Cu2HgGeS3Te (space group Cm) was studied in r2SCAN meta-GGA, where its formation energy per atom equals -0.31 eV atom⁻¹.
Within r2SCAN meta-GGA, Sc7P3 (space group P6_3mc) is found to have a single-crystal elastic constant C11 of 164 GPa, a single-crystal elastic constant C12 of 61.0 GPa, a single-crystal elastic constant C13 of 55.9 GPa, a single-crystal elastic constant C33 of 110 GPa and a single-crystal elastic constant C44 of 53.5 GPa.
Sr2AuO3 (space group C2/m) was studied in r2SCAN+rVV10, where its net spin moment equals 0.00 μB per atom.
Within r2SCAN+rVV10, CaIn2Sb (space group P4/mmm) is found to have an interband contribution to ε_2 at 0.5 eV of 84, an interband contribution to ε_2 at 0.75 eV of 83, an interband contribution to ε_2 at 1 eV of 54, an interband contribution to ε_2 at 1.25 eV of 30, an interband contribution to ε_2 at 1.5 eV of 25 and an interband contribution to ε_2 at 2 eV of 18.
Within r2SCAN meta-GGA, Na5AgO4 (space group C2/m) is found to have an electron DOS effective mass of 1.8 m₀, an effective density of states at the conduction band edge at 300 K of 6.2e+19 cm^-3, an energy separation between the two lowest conduction bands of 2.57 eV, a hole effective mass of 10 m₀, a valence-band density-of-states effective mass of 18 m₀ and a N_v at 300 K of 1.9e+21 cm^-3.
Ca3PCl3 perovskite was studied in r2SCAN+rVV10, where its E_above_hull equals 0.0 meV/atom, its cohesive energy per atom equals 4.38 eV atom⁻¹ and its mass density equals 2.37 g/cc.
Within r2SCAN meta-GGA, CaCd2As2 (space group P-3m1) is found to have a single-crystal elastic constant C11 of 110 GPa, a single-crystal elastic constant C12 of 38.1 GPa, a single-crystal elastic constant C13 of 29.5 GPa, a single-crystal elastic constant C33 of 89.4 GPa, a single-crystal elastic constant C44 of 29.1 GPa and a single-crystal elastic constant C14 of 0.1 GPa.
RbZnScCl6 (space group P-31c) was studied in r2SCAN+rVV10, where its m_e* in the ab plane equals 2.9 m₀.
Within r2SCAN+rVV10, Cs3PrNd2Te6 (space group C2/m) is found to have an atomic volume of 41.3 Å³/atom.
Li2NiCo(PO4)2 (space group P2_1/m) was studied in r2SCAN+U shifted to the HSE06 gap, where its b-axis refractive index at 589 nm equals 1.72, its n (E ∥ c, λ = 589 nm) equals 1.73 and its RI at 589 nm (along a) equals 1.73.
Bi3O4F (space group R-3m) was studied in r2SCAN meta-GGA, where its mean Bi Bader volume equals 18.5 Å³, its mean O Bader volume equals 14.1 Å³ and its mean F Bader volume equals 13.7 Å³.
Zr on Zn's site in ZnZrNb2O8 (space group P2) (in the growth that favours it most) was studied in r2SCAN with HSE06 band edges (remark: further charges may be stable), where its defect formation energy at the valence band maximum (q = +2) equals -7.51 eV and its defect formation energy at the valence band maximum (q = +1) equals -3.49 eV.
Within r2SCAN+rVV10 with HSE06 band edges, an Au vacancy in Au3NbTe4 (space group P-43m) (optimal growth conditions for forming the defect) is found to have a defect formation energy at the valence band maximum (q = 0) of 0.73 eV and a defect formation energy at the valence band maximum (q = -1) of 0.79 eV.
Within DFT (PBEsol), TiCuAl5 (space group P4/mmm) is found to have a lowest Γ-point phonon frequency excluding acoustic modes (imaginary reported as negative) of 159.4 cm-1, a phonon-limited basal-plane resistivity at 300 K of 21.47 μΩ-cm, a c-axis ρ_e-ph at 300 K of 27.77 μΩ-cm, an electron-phonon coupling strength λ of 0.510 and an electronic mean free path ℓ at 300 K of 4.910 nm.
Within r2SCAN meta-GGA, TlZnF3 (space group Pm-3m) is found to have a mass density of 7.75 g/cc, an E_hull (compound itself excluded from the hull) of -8 meV/atom and a cohesive energy per atom of 3.59 eV atom⁻¹.
TiRuNiAl (space group F-43m) was studied in DFT (PBEsol), where its near-Fermi-level density of states (DOS, window half-width ≈ 0.4 eV) equals 0.687 states/eV per atom.